First-principles data

We ran r2SCAN meta-GGA on Ga₂Ni₅Mg₃H₃ (P4/mmm, #123) and found that its cell volume V (Z = 1) is 137.2 Å³ and its volume per atom is 10.55 Å³. When PtSn₄Se₁₀ (P-3m1, #164) is calculated with rev-vdW-DF2, the cell volume V is 373.9 Å³ and the number of formula units Z is 1. When BiSbSe₃ (R3m, #160) is calculated with r2SCAN+rVV10, the volume of the unit cell (hexagonal axes, Z = 3) is 421.7 Å³. When Sn₂GeSiSe₈ (Pmmm, #47) is calculated with r2SCAN meta-GGA, the cell volume is 304.2 Å³ and the number of formula units Z is 1. We ran r2SCAN+SOC on Ti₃Zr₃Ge₂P (P-62m, #189) and found that its cell volume is 157.7 Å³ and its number of formula units Z is 1. We ran GGA-PBEsol on Cu₂Y₂Sr₃O₅Se₂ (I4/mmm, #139) and found that its cell volume is 487.0 Å³ and its number of atoms in the cell is 28. We ran r2SCAN meta-GGA on InNi₆Ti (P-6m2, #187) and found that its unit cell volume is 96.16 Å³, its number of atoms in the cell is 8 and its volume per atom is 12.02 Å³. When Zr3TiGaAl3 (Pm) is calculated with MACE-MPA-0 (machine-learned potential), the conventional cell volume (8 atoms) is 147.3 Å³ and the volume per atom is 18.42 Å³. We ran HSEsol on Al₄In₄Cu₈Te₁₅Se (P1, #1) and found that its volume of the conventional unit cell is 887.7 Å³ and its number of formula units Z is 1. When TiMo2SnSe8 (C2/m) is calculated with PET-MAD-S 1.6 (machine-learned potential), the unit cell volume is 565.9 Å³, the number of atoms in the cell is 24 and the volume per atom is 23.58 Å³. When ScAgSe₂ (R3m, #160) is calculated with r2SCAN meta-GGA, the volume of the conventional unit cell (hexagonal axes) is 285.5 Å³, the number of atoms in the cell is 12 and the volume per atom is 23.79 Å³. When W₃Al₂O₁₂ (R32, #155) is calculated with r2SCAN meta-GGA, the unit cell volume (hexagonal axes) is 749.7 Å³, the number of formula units Z is 3 and the volume per atom is 14.70 Å³.